DFT results

[mBEEF] CuAgGe2N2O2 (space group Pm, No. 6): volume of the conventional unit cell = 113.6 Å³, number of formula units Z = 1, volume per atom = 14.21 Å³
[GGA-PBEsol] CoGe2 (space group I4/mcm, No. 140): conventional cell volume = 162.5 Å³, number of atoms in the cell = 12
[r2SCAN0] Pt2Si (space group I4/mmm): unit cell volume (Z = 2) = 90.54 Å³
[r²SCAN] KAsSe2 (space group Cc): volume of the conventional unit cell (Z = 8) = 1024 Å³, volume per atom = 31.99 Å³